crystal	symmetry	method	result
Mn1 S6 Ti2	P-31m, trigonal	DFT (r2SCAN)	volume of the unit cell (Z = 1) 180.7 Å³; volume per atom 20.08 Å³
Bi3 P1	Cm, monoclinic	PET-OMat-S (machine-learned potential)	cell volume (8 atoms) 256.5 Å³
Ca2 O7 P2	C2/c, monoclinic	r²SCAN+rVV10	unit cell volume (44 atoms) 567.6 Å³
Al1 Ba2 Mg1 N3	C2/c, monoclinic	DFT (r2SCAN)	volume of the unit cell (Z = 8) 1079 Å³
ScZr2In3	Cmmm	PET-MAD-S 1.6 (machine-learned potential)	volume of the conventional unit cell (Z = 2) 263.2 Å³
Ba1 Ge1 Mg3 N4	I4/m, tetragonal	DFT (r2SCAN)	volume of the unit cell 978.5 Å³; number of formula units Z 8; volume per atom 13.59 Å³
spinel TiS2	-	r²SCAN+rVV10	volume of the conventional unit cell 926.4 Å³; number of formula units Z 16
Ge1 N4 Y2 Zn1	I-42m, tetragonal	DFT (PBEsol)	unit-cell volume (16 atoms) 232.5 Å³